First-principles data

niobium tetrachloride (C2/m) was studied in r2SCAN+rVV10, where its magnetic moment equals 0.00 μB per atom.